DFT results

hexagonal Co3LaNi2 (space group P6/mmm)
functional: DFT-r2SCAN
spin polarisation of the current: 20 %
lowest plasma frequency of any direction: 4.29 eV
highest plasma frequency of any direction: 4.29 eV
resistivity times mean free path: 10.6 10⁻¹⁶ Ω m²
resistivity times mean free path, along the best axis: 10.3 10⁻¹⁶ Ω m²
resistivity times mean free path, along the worst axis: 11.3 10⁻¹⁶ Ω m²